Computed values

monoclinic La<sub>6</sub>Zn<sub>3</sub>Al (P2<sub>1</sub>/m) / r²SCAN / shortest La–Zn bond length 3.10 Å / La–La nearest-neighbor distance 3.11 Å / shortest La–Al bond length 3.15 Å
rhombohedral Fe<sub>3</sub>W(PO<sub>4</sub>)<sub>6</sub> (R3) / r²SCAN+U / mean net atomic charge of Fe from Bader analysis 2.11 e / mean net atomic charge of W from Bader analysis 3.35 e / mean net atomic charge of P from Bader analysis 3.90 e / mean net atomic charge of O from Bader analysis -1.38 e
tetragonal NbFe<sub>3</sub>Ni<sub>12</sub> (P4/mmm) / r²SCAN+DMFT at 600 K with a fixed double counting / relative resistivity variation (assumed scattering rate 1/τ → 0.1/τ) 9 % / S²σ (paramagnetic, DMFT, T = 600 K) 2.0 μW/(cm K²) / κ<sub>e</sub>(600 K) from paramagnetic DMFT 12.5 W/m·K
monoclinic ordered ZrSe<sub>0.5</sub>S<sub>1.5</sub> (C2/m) / r²SCAN+rVV10 / Pugh ratio (K/G) 1.89 / longitudinal speed of sound 3.78 km/s / transverse sound velocity 2.10 km/s / average acoustic velocity 2.34 km/s / θ<sub>D</sub> 241 K / minimum lattice thermal conductivity κ<sub>min</sub> 0.53 W/m·K
monoclinic Pt<sub>2</sub>GaGe (P2<sub>1</sub>/m) / r²SCAN / density of states at the Fermi level with spin-orbit coupling 0.17 per eV per atom
K2PbSnBr2Cl4 (P1), (112) surface / r²SCAN+rVV10 / surface formation energy 0.23 J/m2
orthorhombic Al<sub>3</sub>O<sub>3</sub>N (Pnma) / r²SCAN / Pugh ratio (K/G) 1.58 / longitudinal speed of sound 10.8 km/s / transverse sound velocity 6.31 km/s / average acoustic velocity 7.00 km/s / θ<sub>D</sub> 999 K / minimum lattice thermal conductivity κ<sub>min</sub> 3.0 W/m·K
Pd4Pt5Ga4 (I4/m) / r²SCAN / compression modulus 196 GPa
YCo2Al8 (Pbam) / r²SCAN / Y-site V<sub>zz</sub> -4.69 ×10²¹ V/m² / asymmetry parameter of the electric field gradient at Y 0.68
orthorhombic Ba<sub>3</sub>Pb<sub>2</sub>(BO<sub>3</sub>)<sub>3</sub>Br (C222<sub>1</sub>) / r²SCAN shifted to the HSE06 gap / E<sub>onset</sub> (direct absorption, α = 1/μm) 4.48 eV / theoretical energy difference ΔE (absorption onset minus band gap) 0.22 eV / E<sub>onset</sub> (direct absorption, α = 10/μm) 4.71 eV / direct absorption coefficient at 589 nm 0.00 per μm / ideal solar cell efficiency for a 0.5 μm thick absorber with direct absorption only 0.0 %
Sr<sub>3</sub>Ti<sub>2</sub>O<sub>7</sub>(001) covered by Bi<sub>2</sub>Al<sub>4</sub>O<sub>9</sub>(001) / r²SCAN+rVV10 / W<sub>sep</sub> 0.793 J/m2 / shortest interfacial contact distance 2.29 Å / interfacial dipole shift 1.08 eV
Si(110) covered by IrF<sub>3</sub>(01-12), fit 2 / r²SCAN+rVV10 / W<sub>sep</sub> 2.82 J/m2 / shortest interfacial contact distance 1.68 Å / interfacial dipole shift 2.71 eV
rhombohedral La<sub>3</sub>MgZn<sub>8</sub> (R3m) / r²SCAN / Mg-site V<sub>zz</sub> -0.16 ×10²¹ V/m² / asymmetry parameter of the electric field gradient at Mg 0.00 / abs(C<sub>Q</sub>) for Mg 0.770 MHz / position of the highest-frequency peak in the magnesium NQR spectrum 0.231 MHz
GaN/AlGaN (Al fraction 0.375) heterojunction, pseudomorphic on GaN(10−10) / HSE06 + SOC (remark: this method failed a lab check: barrier for holes) / valence-band edge of the first layer above that of the second layer 0.232 eV
Rb3Sc2NpS6 (C2/m) / r²SCAN+rVV10 / m<sub>e</sub>* (DOS) 1.2 m0 / CB effective density of states at room temperature 3.3e+19 per cm³ / splitting between the lowest CB and the next like-spin CB 0.04 eV / hole eff. mass 14 m0 / density of states effective mass of holes 10 m0 / hole effective density of states (Nv) at room temperature 7.9e+20 per cm³
rhombohedral HgAl<sub>4</sub>As<sub>4</sub>S (R3m), on the lattice of HgGa4As4S / r²SCAN / direction-averaged hole mass m<sub>h</sub> (harmonic mean) 0.267 m0
rhombohedral Sr<sub>2</sub>Pd<sub>5</sub>Au<sub>12</sub> (R-3m) / r²SCAN / CIELAB lightness L* 78 / color coordinate a* 1 / colour coordinate b* 3 / C* 3
orthorhombic AgCrSnSe<sub>2</sub>S<sub>2</sub> (Imm2) / r²SCAN / m<sub>h</sub>* along a 1.3 m0 / c-axis hole mass m<sub>h</sub>,c 1.6 m0 / m<sub>h</sub>* along b 2.3 m0
rhombohedral ScZr<sub>2</sub>Zn<sub>9</sub> (R-3m) / r²SCAN / shear modulus of elasticity 57.3 GPa / tensile modulus 146 GPa / ν 0.27 / mass density 7.02 g/cc / K 106 GPa / universal anisotropy factor A<sub>U</sub> 0.02
triclinic Rb<sub>2</sub>SnTe<sub>3</sub> (P-1), temperature: 300 / Boltzmann equation in the hybrid HSE06 / average fractional linewidth Γ/ω at room temperature from the HSE06 phonon BTE 8.93 %
CuBr(100) covered by SrS<sub>2</sub>(112) / r²SCAN+rVV10 / W<sub>sep</sub> 0.71 J/m2 / shortest interfacial contact distance 2.18 Å / interfacial dipole shift -1.41 eV
(2 0 -1)-oriented monoclinic Bi<sub>2</sub>RuO<sub>6</sub> surface (C2/m), O termination above O, O and RuO / r²SCAN / surface formation energy 0.51 J/m2
monoclinic Sr<sub>2</sub>CaSnTe<sub>4</sub> (P2/m) / PET-OMat-S (machine-learned potential) / G<sub>Hill</sub> 21.36 GPa / Young's modulus E in the Hill approximation 53.04 GPa / Voigt-Reuss-Hill Poisson ratio ν<sub>VRH</sub> 0.241 / polycrystalline longitudinal sound velocity 3.570 km/s / transverse acoustic velocity v<sub>T</sub> in polycrystalline form 2.084 km/s / Debye characteristic temperature from elastic data 209.1 K
orthorhombic Ca<sub>2</sub>CoRh<sub>4</sub>B<sub>4</sub> (Fmmm) / r²SCAN / C11 358 GPa / C12 81.4 GPa / C13 86.2 GPa / C22 231 GPa / C23 123 GPa / C33 380 GPa
orthorhombic SrCaSi (Pnma), no spin / r²SCAN / mass density 2.85 g/cc / atomization energy per atom 3.40 eV/atom
monoclinic HgPtO<sub>2</sub> (C2/m) / r²SCAN+rVV10 / shear modulus of elasticity 24 GPa / tensile modulus 66 GPa
orthorhombic BeHgCuSe<sub>3</sub> (Imm2) / PET-OMat-S (machine-learned potential) / E<sub>form</sub> -0.31 eV/atom
triclinic ZrSn<sub>3</sub>Te<sub>5</sub>Se<sub>3</sub> (P1) / rVV10 / mass density 5.827 g/cc / average nearest-neighbor distance ⟨d<sub>NN</sub>⟩ 2.831 Å / lattice constant a 5.937 Å / unit-cell parameter b 7.315 Å / lattice constant c 8.722 Å / avg. distance from Se to its 3 NNs 2.832 Å
trigonal ordered Al<sub>0.5</sub>In<sub>0.5</sub>CrO<sub>4</sub> (P-3m1) / MS-PBEl / V/N 15.4 Å³ per atom
MAX-phase Nb<sub>2</sub>GeC / r²SCAN / C11 305 GPa / C12 143 GPa / C13 162 GPa / C33 311 GPa / C44 176 GPa
Aurivillius-phase BaBi<sub>2</sub>Ta<sub>2</sub>O<sub>9</sub> (I4/mmm) / r²SCAN / K 126 GPa
BaCu2P2 (I4/mmm) / r²SCAN / abs(C<sub>Q</sub>) for Cu 3.30 MHz / position of the highest-frequency peak in the copper NQR spectrum 1.65 MHz / P-site V<sub>zz</sub> 10.7 ×10²¹ V/m² / asymmetry parameter of the electric field gradient at P 0.00